ordered Sr<sub>0.625</sub>Ca<sub>0.375</sub>Te [R-3m]
functional: r2SCAN+rVV10
cell volume per atom: 35 Å³/atom

OsAl<sub>2</sub> [I4/mmm], 300 K
functional: r2SCAN
cubic anharmonic force as a percentage of the harmonic force at classical thermal displacements: 11
percentage contribution of four-phonon processes to the scattering of heat-carrying phonons: 3
percentage of κ<sub>lat</sub> carried by phonon coherences: 0.00

(10-11)-oriented Hf<sub>2</sub>CdN surface [P6<sub>3</sub>/mmc]
functional: r2SCAN
vacuum work function: 3.9 eV

Zn<sub>4</sub>MnSe<sub>5</sub> [I-4]
functional: r2SCAN+rVV10
cell volume per atom: 23 Å³/atom

BaZnOS [Cmcm]
functional: r2SCAN
Ba a-axis RMS displacement at 298 K: 0.089 Å
u<sub>rms</sub>(Ba) along b at 298 K: 0.096 Å
298 K rms displacement ⟨u_c²⟩^(1/2) of barium atoms: 0.091 Å
Zn a-axis RMS displacement at 298 K: 0.088 Å
u<sub>rms</sub>(Zn) along b at 298 K: 0.085 Å
298 K rms displacement ⟨u_c²⟩^(1/2) of zinc atoms: 0.085 Å

C22H16Ag4N14O12 [P-1]
functional: r2SCAN+rVV10
average partial charge on silver by Bader partitioning: 0.61 e
average partial charge on carbon by Bader partitioning: 1.17 e
average partial charge on oxygen by Bader partitioning: -1.24 e
average partial charge on nitrogen by Bader partitioning: -1.32 e
average partial charge on hydrogen by Bader partitioning: 0.32 e

YScIn<sub>2</sub>N<sub>4</sub> [R-3m], +1.6% [0001] uniaxial strain
functional: HSE06
calculated E<sub>g</sub>^dir: 2.980 eV

Rb3P [P63/mmc]
functional: r2SCAN+rVV10 shifted to the HSE06 gap
n<sub>∞</sub>: 2.56
high-frequency relative permittivity: 6.55
index of refraction n for 589 nm light: 2.12
static electronic birefringence: 0.188
Δn at 589 nm: 1.135
direct absorption onset at α = 1 μm⁻¹: 0.73 eV

IrF4 [Fdd2], at 7.5 GPa
functional: HSE06
calculated E<sub>gap</sub>: 1.7 eV

Y3Si5 on InP(110)
functional: r2SCAN
interfacial energy γ: -0.08 J m-2

fibrous red P [P-1], at 600 K
functional: r2SCAN+rVV10
κ<sub>L</sub> along a in a single 100 nm grain: 1.6 W/m·K
κ<sub>L</sub> along b in a single 100 nm grain: 4.5 W/m·K
lattice thermal conductivity κ<sub>L</sub> of an individual 100 nm crystallite along the c axis: 1.4 W/m·K

AgOF [P-1]
functional: r2SCAN
first moment of the normalized silver partial phonon density of states: 86 cm-1
first moment of the normalized oxygen partial phonon density of states: 354 cm-1
first moment of the normalized fluorine partial phonon density of states: 192 cm-1

Ga<sub>2</sub>SiSe [Aem2]
functional: MS2
remark: doubtful: it includes the strain energy of another functional's geometry
ΔH<sub>f</sub>: -0.2 eV per atom

ScS [P6<sub>3</sub>/mmc]
functional: r2SCAN
absolute value of eQV_zz/h at the sulfur nucleus: 3.01 MHz
position of the highest-frequency peak in the sulfur NQR spectrum: 1.50 MHz

orthorhombic Sb2Se3 [Pnma], electrons
functional: r2SCAN + SOC
remark: The undoped crystal's own electrons and holes change the coefficient by 10 μV/K or more up to 10¹⁸ per cm³ at 900 K, and the second set's often at heavier doping and lower temperature too. Those values hang on the gap, and on giving electrons and holes the same relaxation time. r2SCAN usually makes a gap too narrow. HSE06 gives these bands a gap of 1.31 eV
thermopower S with 1e+18 carriers/cm³ at room temperature: -511 μV K⁻¹
thermopower S with 1e+19 carriers/cm³ at room temperature: -315 μV K⁻¹
thermopower S with 1e+20 carriers/cm³ at room temperature: -133 μV K⁻¹
thermopower S with 1e+21 carriers/cm³ at room temperature: -28 μV K⁻¹

Rb2MnFeC6N6 [Fm-3m], +0.5% uniaxial strain along [111]
functional: PBEsol
magnetization M: 0.1 μ_B/atom